crystal, symmetry, case, theory, remark, result
Mo6CuAl, Pm-3, -, PET-MAD-S 1.6 (machine-learned potential), -, lowest zone-center optical phonon frequency (negative if imaginary) 141.3 1/cm
orthorhombic La2PtSi, "Amm2, no. 38", -, r2SCAN meta-GGA, -, formation energy from the elements -1.02 eV per atom
monoclinic PdAg2Sn4, "C2/m, no. 12", -, r2SCAN meta-GGA, -, stiffness coefficient c46 5.3 GPa
orthorhombic Ba2AlPuS5, "Cmc2_1, no. 36", -, r2SCAN+rVV10, -, formation energy relative to the convex hull 34 meV per atom; cohesive energy of the solid 5.11 eV per atom; mass density 4.93 g/cm3; formation enthalpy with spin-orbit coupling -2.074 eV per atom
AgCuHgGeS4, I-4, Sr on Ag's site, HSE06 hybrid DFT, -, trap level Et − Ev (+/0) 1.04 eV; trap depth Ec − Et (+/0) 0.00 eV
Ca3ZnTe4, P-43m, -, r2SCAN+rVV10, -, mass density 3.67 g/cm3; energy above the lowest-energy combination of other phases 305 meV per atom; cohesive energy of the solid 3.57 eV per atom
rhombohedral Na2CaPbF6, "R3, no. 146", -, r2SCAN shifted to the HSE06 gap with spin–orbit coupling, -, zero-frequency electronic refractive index 1.55; electronic part of the relative permittivity (εel) 2.39; refractive index at 589 nm 1.56; zero-frequency electronic birefringence Δn(0) 0.006; double refraction for 589 nm light 0.006; Abbe's number 40
tetragonal potassium dichloroargentate (KAgCl2), "P-4m2, no. 115", -, r2SCAN meta-GGA, doubtful, formation energy from the elements -1.38 eV per atom
tetragonal PdAu5Bi4, "I4, no. 79", -, r2SCAN meta-GGA, -, L* value 87; a* value 0.00; colour coordinate b* 6; colour coordinate C* (CIELAB) 6
YCu2B2C, I4/mmm, -, r2SCAN meta-GGA, -, ⟨q_Bader⟩(Y) 1.87 e; ⟨q_Bader⟩(Cu) 0.00 e; ⟨q_Bader⟩(B) 0.41 e; ⟨q_Bader⟩(C) -2.68 e
monoclinic NiInSn3, "C2/m, no. 12", -, r2SCAN meta-GGA, -, width of the photon-energy range with hyperbolic dispersion 0.00 eV; average imaginary part of the interband relative permittivity (800–2500 nm) 81
orthorhombic Ba3AlP3, "Cmce, no. 64", -, r2SCAN+rVV10, -, linear pressure coefficient of Eg -38.2 meV/GPa; theoretical band gap volume deformation potential 1.72 eV; theoretical direct-gap volume deformation potential aV 1.74 eV; bulk modulus of elasticity 45.0 GPa
pyrochlore calcium pyroantimonate, -, -, HSE06 with spin–orbit coupling, -, intrinsic Seebeck coefficient at 900 K -697 μV/K
rhombohedral NaMgN, "R3m, no. 160", -, r2SCAN+rVV10, -, formation energy from the elements -0.36 eV per atom
La3YSn2, Ibam, -, r2SCAN meta-GGA, -, Fermi-level DOS including spin-orbit effects 0.69 per eV per atom
cubic magnesium telluride (MgTe), "F-43m, no. 216", H interstitial (H_i), the study of a defect in DD-RSH-CAM (with r2SCAN's lattice and size correction), -, "DD-RSH-CAM donor transition level below the conduction band minimum 2.02 eV; DD-RSH-CAM acceptor ionisation energy of the defect, measured from the valence band edge 1.97 eV; min(ET − EV, EC − ET) for the deepest defect level in DD-RSH-CAM 1.97 eV; formation energy of interstitial H⁺ with the Fermi level at the valence band maximum (DD-RSH-CAM, H2 gas reference) 0.24 eV"
monoclinic K2Ti2S5, "C2/c, no. 15", -, r2SCAN shifted to the HSE06 gap, -, "zero-frequency electronic refractive index 2.49; electronic part of the relative permittivity (εel) 6.18; refractive index at 589 nm 2.89; zero-frequency electronic birefringence Δn(0) 0.166; double refraction for 589 nm light 0.349; E_onset (direct absorption, α = 1/μm) 2.42 eV"
cubic Rb4LiCd3F12, "Im-3m, no. 229", -, r2SCAN meta-GGA, -, electric field gradient Vzz at Rb -2.67 ×10²¹ V/m²; EFG asymmetry parameter η at the Rb site 0.00; Rb quadrupolar coupling constant CQ (absolute value) 8.62 MHz; highest ν_NQR(Rb) 4.31 MHz; electric field gradient Vzz at Li 0.00 ×10²¹ V/m²; electric field gradient Vzz at Cd -1.37 ×10²¹ V/m²
monoclinic Li12Nb4O15(O2), "Cm, no. 8", -, HSE06 hybrid DFT, -, theoretical Eg 5.20 eV
amorphous 63.9Al2O3-21.3B2O3-14.8SiO2 (mol%), -, -, r2SCAN with HSE06's shift, a learned potential made the glass, theoretical band gap energy by the Tauc method 6.124 eV; refractive index at 633 nm 1.621
R-3m KErS2(10-14) on Pm-3m SrTiO3(110), -, -, r2SCAN+rVV10 with HSE06 band edges, 4f levels left out, valence-band edge of KErS2 above that of SrTiO3 2.00 eV; conduction-band edge of KErS2 above that of SrTiO3 1.86 eV
cubic Ta6NbGa, "Pm-3, no. 200", -, r2SCAN meta-GGA, -, "absorption cross section per particle volume (C_abs/V) for a small sphere immersed in water, 400 to 700 nm 13 μm²/μm³; absorption cross section per particle volume (C_abs/V) for a small sphere immersed in water, 700 to 1350 nm 3.2 μm²/μm³"
tetragonal Mg5Zn4Sn, "P4/mmm, no. 123", -, r2SCAN meta-GGA, -, "resistivity × MFP, worst axis 10.6 ×10⁻¹⁶ Ω m²"
orthorhombic Ta3W2Mo, "Cmm2, no. 35", -, DFT (PBEsol), -, volume 16.5 Å^3/atom